First-principles data

[DFT (r2SCAN)] Au₄Ga₃ (#139): electronic density of states at the Fermi level N(EF) = 0.21 per eV per atom
[hybrid DFT (HSE06)] (21-34)-oriented Ca₂SeS surface (#166), terminated by Ca₂SeS over Ca₂SeS, from the bulk band edges: surface electron affinity χ = 2.16 eV
[hybrid DFT (HSE06)] Na₂MnSnSe₄ (#82), neutral vacancy on the Na sublattice (site 2 of 2), simulation box of 32 atoms: computed maximum gap around the Fermi energy = 2.105 eV, computed highest occupied to lowest unoccupied eigenvalue gap = 0.000 eV, net μ_spin per cell = 1 μB, maximum local spin moment = 4.454 μB
[HSE06 with spin–orbit coupling] GaN/In0.0625Al0.75Ga0.1875N on GaN(0001): electron barrier from GaN into In₀.₀₆₂₅Al₀.₇₅Ga₀.₁₈₇₅N = 0.703 eV, computed band gap of GaN = 3.223 eV, computed band gap of In₀.₀₆₂₅Al₀.₇₅Ga₀.₁₈₇₅N = 4.361 eV
[DFT (r2SCAN)] MgNi₁₅Ge₄ (#123): EFG tensor eigenvalue Vzz for Mg = 0.18 ×10²¹ V/m², EFG asymmetry parameter η at the Mg site = 0.00, magnitude of e²qQ/h at the Mg site = 0.859 MHz, highest zero-field quadrupole resonance frequency of the Mg nuclei = 0.258 MHz
[WC] Ca4AuGa (P4/mmm): mean atomic volume = 28.7 Å3/atom
[DFT (r2SCAN)] Sc₂HfP (#63): stiffness coefficient c44 = 46.5 GPa, stiffness coefficient c55 = 92.2 GPa, stiffness coefficient c66 = 72.4 GPa
[DFT (r2SCAN)] YCo₃B₂ (#191): B0 = 206 GPa
[r2SCAN+U] Cu₂RuO₅ (#12): largest local spin moment inside an integration sphere = 0.70 μB, E(best non-AM order) − E(best AM order) = -51 meV per magnetic atom
[PBEsol with spin–orbit coupling] 4H-Au: highest phonon energy ħω_max = 19 meV
[DFT (r2SCAN)] CrFe₂Zn (#65): imaginary part of the dielectric constant due to interband transitions at 3 eV = 18, imaginary part of the dielectric constant due to interband transitions at 5 eV = 8.1
[DFT (r2SCAN)] LiCa₇Ge₃H₃ (#62): me* (DOS) = 1.5 m_0, Nc at 300 K = 4.5e+19 cm⁻³, energy separation between the two lowest conduction bands = 0.00 eV, valence-band hole effective mass = 3.6 m_0, hole DOS mass mdh = 7.7 m_0, effective density of states at the valence band edge at 300 K = 5.3e+20 cm⁻³